tetragonal Ga2Al (P4/mmm) | r2SCAN meta-GGA | EFG Vzz (Ga): -5.26 ×10²¹ V/m² | Ga quadrupolar asymmetry parameter ηQ: 0.00 | absolute value of eQV_zz/h at the gallium nucleus: 21.8 MHz | frequency of the uppermost Ga NQR line: 10.9 MHz | EFG Vzz (Al): -0.21 ×10²¹ V/m² | Al quadrupolar asymmetry parameter ηQ: 0.00
CaO2 (Immm), -2.25% biaxial strain in the (100) plane, other dimensions held | DFT-LDA | calculated minimum vertical band gap: 2.309 eV
HgSb2Se2Cl2 (C2/m) | DFT (PBEsol) | wavenumber of the lowest-lying optical phonon at the Brillouin zone centre (negative if imaginary): 21.39 cm^-1
glassy In2O3–Ga2O3–SnO2 (29.9 mol% In2O3, 27.6 mol% Ga2O3, 42.5 mol% SnO2) | r²SCAN+rVV10 (remark: a learned potential made the glass; this method failed its lab check; its conductivities tend to be low) | Allen-Feldman thermal conductivity at room temperature: 0.810 W/(m K) | thermal diffusivity D at room temperature: 0.322 mm²/s